## monoclinic CoSn3 in P21/m, no. 11
DFT-r2SCAN results
first-neighbor distance r(Co–Sn): 2.59 angstrom

## orthorhombic TbCd3 in Cmcm, no. 63
DFT-r2SCAN results
first-neighbor distance r(Cd–Cd): 2.99 angstrom
first-neighbor distance r(Tb–Cd): 3.17 angstrom

## hexagonal TiFe6Si6 in P6/mmm, no. 191
DFT-r2SCAN results
first-neighbor distance r(Fe–Si): 2.40 angstrom
first-neighbor distance r(Si–Si): 2.46 angstrom
first-neighbor distance r(Ti–Si): 2.66 angstrom

## cubic Sr2P7I in P213, no. 198
r2SCAN+rVV10 results
first-neighbor distance r(P–P): 2.16 angstrom
first-neighbor distance r(Sr–P): 3.13 angstrom
first-neighbor distance r(Sr–I): 3.35 angstrom

## cubic Ba3CaPd in Pm-3m, no. 221
DFT-r2SCAN results
first-neighbor distance r(Ba–Pd): 3.16 angstrom
first-neighbor distance r(Ba–Ca): 4.47 angstrom

## monoclinic Li6PS5At in Cc, no. 9
DFT-r2SCAN results
first-neighbor distance r(P–S): 2.05 angstrom
first-neighbor distance r(Li–S): 2.34 angstrom
first-neighbor distance r(Li–At): 3.04 angstrom

## KPuI4 in Cmc21
r2SCAN+U results
first-neighbor distance r(Pu–I): 3.02 angstrom
first-neighbor distance r(K–I): 3.53 angstrom

## monoclinic Ti3In in P21/m, no. 11
DFT-r2SCAN results
first-neighbor distance r(Ti–Ti): 2.82 angstrom
first-neighbor distance r(Ti–In): 2.87 angstrom

## orthorhombic FeSe2F2 in Cmmm, no. 65
r2SCAN+rVV10 results
first-neighbor distance r(Fe–F): 1.92 angstrom
first-neighbor distance r(Se–Se): 2.48 angstrom

## cubic Co4InSb12 in Im-3, no. 204
DFT-r2SCAN results
first-neighbor distance r(Co–Sb): 2.55 angstrom
first-neighbor distance r(In–Sb): 3.38 angstrom

## cubic MgInGa4 in F-43m, no. 216
DFT-r2SCAN results
first-neighbor distance r(Ga–Ga): 2.75 angstrom
first-neighbor distance r(In–Ga): 3.23 angstrom
first-neighbor distance r(Mg–Ga): 3.23 angstrom

## orthorhombic Al2S3 (aluminum sulfide) in Cmc21, no. 36
r2SCAN+rVV10 results
first-neighbor distance r(Al–S): 2.21 angstrom